Br₄FeI₃ (No. 44) by HSE06 -> sizes of the largest moments within atomic spheres (Fe) 3.88 μB, sizes of the largest moments within atomic spheres (Br) 0.16 μB
O₈W₃ (No. 13) by HSE06 -> sizes of the largest moments within atomic spheres (W) 0.83 μB